Simulation summary

crystal	symmetry	system	functional	remark	result
Sr2SeTe	R-3m	-	HSE06 hybrid DFT	-	theoretical minimum direct energy gap 3.170 eV
intermetallic CaPb3(100)	Pm-3m	-	r2SCAN meta-GGA	-	surface energy σ 0.5 J m-2
CuSeF	P2/m	-	r2SCAN meta-GGA	-	(ρλ)_max (worst transport axis) 37.2 ×10⁻¹⁶ Ω m²
aluminum molybdenum oxide AlMoO3	P2_1/m	-	r²SCAN+U	without LO-TO splitting	highest optical phonon frequency at Γ 828 1/cm
BiOCl(001) (P4/nmm) grown on Ca3Ti2O7(100) (Cmc2_1)	-	-	r²SCAN+rVV10	-	work of separation 0.51 J m-2; d_min (film–substrate) 2.86 Å; interface dipole potential 0.14 eV
Nb14RuIr	Cmmm	-	r2SCAN meta-GGA	-	CIELAB lightness L* 84; a* value 0.00; CIELAB yellow-blue coordinate b* 5; CIELAB chroma 5
intermetallic Co3Ir	Pmm2	-	r2SCAN meta-GGA	-	orbital-resolved DOS at EF for Co 3d (eV⁻¹ per Co atom) 0.80; orbital-resolved DOS at EF for Ir 5d (eV⁻¹ per Ir atom) 0.74
Sn5S8Se2	P-3m1	As_S center (site 3 of 4), 1/24 substitution	DFT-LDA	-	cell spin magnetic moment 1 μB; largest atomic spin magnetic moment 0.491 μB